Computed values

With r2SCAN, we obtain for CaRu2Ge2B (space group P4/mmm) a bulk modulus K of 146 GPa. With PET-MAD-S 1.6 (machine-learned potential), we obtain for ordered Sc0.25In0.25Al0.5N (space group #10) a bulk modulus K of 227 GPa.